First-principles data

HSE predicts that RbSc3O5 (Pnma) has a calculated direct band gap of 5.62 eV and a calculated Eg (with SOC) of 5.62 eV. PET-OMAD-S (machine-learned potential) gives Be3Zn2SeTe4 (R3m) a formation enthalpy of -0.42 eV per atom. r²SCAN gives Ca3Mg9Ag2 (Immm) a CIELAB lightness L* of 91, an a* of -1, a CIE 1976 b* coordinate of 5 and a C* value in CIELAB color space of 5. r²SCAN predicts that Rh2TaGe (Cmcm) has a wavelength at the reflectance minimum of 670 nm and a reflectance R(λ_dip) of 49 %.